Compound & Symmetry & Theory & Remark & Result \\
\hline
orthorhombic Ta2PdPtGe2 & Pmc21 & PBEsol & - & cell volume V 187.0 Å³; number of formula units Z 2; volume per atom 15.58 Å³ \\
monoclinic Rb5KCo2O5 & Cm & PBE+U & - & cell volume V 599.6 Å³; number of atoms in the cell 26; volume per atom 23.06 Å³ \\
orthorhombic AgAu2Al3In & Amm2 & HSEsol & - & cell volume V (28 atoms) 489.7 Å³ \\
trigonal ordered Cd0.5Zn0.5Te & P3m1 & bond-order (force field) & - & cell volume V (4 atoms) 122.8 Å³ \\
tetragonal Sc2YN3 & I4/mmm & PET-MAD-S 1.6 (machine-learned potential) & - & cell volume V 150.4 Å³; number of formula units Z 2; volume per atom 12.54 Å³ \\
HfZrNi4Cu6 & Immm & PET-OMat-S (machine-learned potential) & - & cell volume V 320.3 Å³; number of atoms in the cell 24 \\
Co10AlB3 & Fm-3m & r2SCAN & - & cell volume V (Z = 8) 1107 Å³ \\
orthorhombic Nb6MoNi5 & Immm & r2SCAN & - & cell volume V 354.2 Å³; number of formula units Z 2; volume per atom 14.76 Å³ \\
tetragonal ZrRhAl2 & P4/mmm & PBEsol & - & cell volume V 64.56 Å³; number of atoms in the cell 4 \\
monoclinic SbNSe & P21/c & r²SCAN+D3(BJ) & doubtful: it relaxed to a cell whose proportions differ from the given one's by over 8% & cell volume V 390.3 Å³; number of formula units Z 4; volume per atom 32.52 Å³ \\
tetragonal ZnCoS2 & I-42d & r2SCAN & - & cell volume V 301.9 Å³; number of atoms in the cell 16 \\
orthorhombic Ni4As3Bi & Imm2 & PBEsol & - & cell volume V (Z = 2) 240.2 Å³ \\